Compound & Symmetry & Theory & Result \\
\hline
β-divanadium nitride & - & PBEsol+DMFT & largest local d moment surviving at long times in the paramagnet 0.123 μB; largest instantaneous d-shell moment m$_{inst}$ 1.806 μB; quasiparticle mass enhancement 1/Z 1.296 \\
tetragonal YInBi & I4/mmm & r2SCAN+rVV10 & interband part of Im ε(ω) at a photon energy of 0.5 eV 43; interband part of Im ε(ω) at a photon energy of 0.75 eV 33; interband part of Im ε(ω) at a photon energy of 1 eV 30; interband part of Im ε(ω) at a photon energy of 1.25 eV 30; interband part of Im ε(ω) at a photon energy of 1.5 eV 33; interband part of Im ε(ω) at a photon energy of 2 eV 20 \\